Ag2CuAsS4 in I-4 by optB88-vdW -> unit cell volume (16 atoms) 343.9 Å³
Na3SnCl7 in Cm by r2SCAN+rVV10 -> cell volume 626.3 Å³, number of formula units Z 2
Mn2RuGe in F-43m by PBEsol (remark: doubtful) -> volume of the conventional unit cell 197.1 Å³, number of atoms in the cell 16, volume per atom 12.32 Å³
Pt3Se8 in R-3 by PBEsol -> unit-cell volume (hexagonal axes, Z = 3) 651.8 Å³
B6C in R-3m by r²SCAN -> conventional cell volume (hexagonal axes, Z = 6) 325.1 Å³, volume per atom 7.740 Å³
Mg5ZnS5Se in R3 by r²SCAN -> volume of the conventional unit cell (hexagonal axes, Z = 3) 813.5 Å³
ordered HgTe0.5S0.5 in Fmmm by r²SCAN -> cell volume (32 atoms) 846.0 Å³
CaZn3Al2 in P6/mmm by r²SCAN -> cell volume 106.9 Å³, number of atoms in the cell 6